According to GGA-PBEsol, Rb3AgBr4 in Pm-3m has a ΔEf of -1.38 eV atom⁻¹.